Computed values

We ran hybrid DFT (HSE06) on a magnesium dopant on an aluminum site (MgAl) in monoclinic AlICl6 (P21, No. 4) (remark: further charges may be stable) and found that its transition level ε(1+/1−) measured from the VBM is 1.02 eV and its transition level ε(1+/1−) measured down from the CBM is 2.40 eV.
When tetragonal TlPb2Cl6 (P42/mnm, No. 136) is calculated with r2SCAN+rVV10, the electron occupation of the 6s subshell per thallium atom is 1.5, the E_F-referenced center of mass of the occupied Tl 6s partial DOS is -4.42 eV, the electron occupation of the 6p subshell per thallium atom is 1.0, the electron occupation of the 6s subshell per lead atom is 2.0, the E_F-referenced center of mass of the occupied Pb 6s partial DOS is -6.83 eV and the electron occupation of the 6p subshell per lead atom is 1.2.